First-principles data

Formula; Space group; System; Theory; Remark; Result
Li4UO5; #87; -; r²SCAN; -; "splitting between the lowest and second-lowest conduction bands 0.48 eV; hole effective mass m_h* 5.2 mₑ; effective hole mass for density of states calculations 9.9 mₑ; effective density of states at the valence band edge at 300 K 7.9e+20 per cm³; splitting of the top two valence bands 0.00 eV"
Ba8Sr2Ag; #12; -; r²SCAN; -; "average net Bader charge per Ba atom 0.30 e; average net Bader charge per Sr atom -0.44 e; average net Bader charge per Ag atom -1.55 e"
C15 TaCo2; -; dilute Mn solute; r²SCAN; "it replaces Ta; with a chemical potential of -0.41 eV for the replaced atom"; heat of solution with respect to the pure elemental solute -0.64 eV
Nb4Pd4Pt3; #12; -; r²SCAN; -; "average Bader volume of Nb 13.5 Å3; average Bader volume of Pd 15.8 Å3; average Bader volume of Pt 19.0 Å3"
Sr2ZnO3; #15; -; r²SCAN; -; ΔH_f -2.5 eV/atom
CdCr2SeS3; Imm2; -; r²SCAN; -; m(Se) -0.10 μ_B
MgCdSn2P4; I-4; -; PBEsol; without LO-TO splitting; maximum zone-center phonon frequency (no LO-TO splitting) 360 cm⁻¹
C7H5NO5Sr; #2; -; r2SCAN+rVV10; -; "magnitude of C_Q(N) 4.47 MHz; highest ν_NQR(N) 3.66 MHz"